MnCoP [P4/nmm] | r2SCAN+rVV10 | net moment: 0.00 μB/formula unit
CoPtF6 [R-3] | r2SCAN+rVV10 | net magnetic moment: 3.00 μB/formula unit
Ta8CoTe [Pmmn] | r2SCAN+rVV10 | magnetic moment: 0.00 μB per formula unit
V2MoO5 [Cmcm] | r2SCAN+U | total spin moment per formula unit: 6.0 μB